r2SCAN+U predicts that Bi1 Mn1 O5 P1 (P2_1/c, no. 14) (T = 300 K) has a frequency below which heat is carried (50%) of 41 cm-1 and a frequency below which heat is carried (90%) of 191 cm-1.
r2SCAN meta-GGA predicts that Ba3 Mg1 Nb1 O9 Ta1 (P3m1, no. 156) (T = 600 K) has a frequency below which heat is carried (50%) of 65 cm-1 and a frequency below which heat is carried (90%) of 309 cm-1.